DFT results

| compound | space group | method | remark | result |
|---|---|---|---|---|
| HfO8TaTi2 | C2/m | PET-OMat-S (machine-learned potential) | - | volume of the conventional unit cell 278.1 Å³; number of formula units Z 2 |
| P3WY | Cmcm | SevenNet-l3i5 (machine-learned potential) | doubtful: it relaxed to a cell whose proportions differ from the given one's by over 8% | volume of the conventional unit cell 533.2 Å³; number of formula units Z 4 |
| Ge7Sn | Cm | DFT-PBEsol | - | volume of the conventional unit cell 387.7 Å³; number of atoms in the cell 16; volume per atom 24.23 Å³ |
| Bi2Mg2NaRb | P4mm | PBEsol+D3(BJ) | - | volume of the conventional unit cell 183.6 Å³; number of formula units Z 1; volume per atom 30.60 Å³ |